DFT results

Crystal  Space group  Functional  Mean atomic volume at T = 300 K (r²SCAN, lattice vibrations included) [Å³ per atom]
Al1 Re1 W1  #129  r²SCAN, at 300 K with vibrations  14.92
Ba2LaSbO6  R-3  r²SCAN, at 300 K with vibrations  16.33
Dy1 Ga2 Pt2  #129  r²SCAN, at 300 K with vibrations  18.35
strontium hydride fluoride (SrHF)  #189  r²SCAN, at 300 K with vibrations  15.46